compound; symmetry; theory; result
La2WN3; Immm; r2SCAN; "minimum tungsten–nitrogen bond distance d_min 2.01 angstrom; minimum lanthanum–nitrogen bond distance d_min 2.59 angstrom"
Zr(HPO3)2; P-3; r2SCAN+rVV10; "Zr RMS displacement per axis at 298 K 0.099 angstrom; H RMS displacement per axis at 298 K 0.179 angstrom; P RMS displacement per axis at 298 K 0.094 angstrom; O RMS displacement per axis at 298 K 0.143 angstrom"